Zr3Co intermetallic in Cmcm, No. 63; r²SCAN; largest spin moment within a sphere: 0.86 μB
Ta4Nb3Co6 intermetallic in R-3m, No. 166; r²SCAN; largest spin moment within a sphere: 1.05 μB; best other order less best altermagnet: -0.1 meV per magnetic atom
lithium rhodium neptunium selenide Li3Rh2NpSe6 in C2/m, No. 12; r²SCAN; largest spin moment within a sphere: 3.51 μB
nickel palladium uranium oxide NiPdUO6 in P42nm, No. 102; r2SCAN+U; largest spin moment within a sphere: 1.67 μB; best other order less best altermagnet: -4.3 meV per magnetic atom
Cu(SO4)2 in C2/m, No. 12; r2SCAN+rVV10; largest spin moment within a sphere: 0.36 μB
MnRhPtIn in I-4m2; r²SCAN; largest spin moment within a sphere: 4.09 μB
Y2CoPt3Ge4 in P-4m2; r²SCAN; largest spin moment within a sphere: 1.48 μB
CrRh6Al5 intermetallic in Immm, No. 71; r²SCAN; largest spin moment within a sphere: 3.04 μB
Tl2InCrBr6 in P21/c; r2SCAN+U+rVV10; largest spin moment within a sphere: 3.07 μB; best other order less best altermagnet: -3.5 meV per magnetic atom
magnesium nickel fluoride MgNiF5 in P21/c, No. 14; r2SCAN+U; largest spin moment within a sphere: 0.91 μB; mean spin splitting in the top 1 eV of filled states: 0.012 eV; mean spin splitting in the bottom 1 eV of empty states: 0.006 eV; best other order less best altermagnet: 0.1 meV per magnetic atom
La2Co2In intermetallic in Cmmm, No. 65; r²SCAN; largest spin moment within a sphere: 1.61 μB
CrO(PO4) in P-1, No. 2; r2SCAN+U; largest spin moment within a sphere: 0.83 μB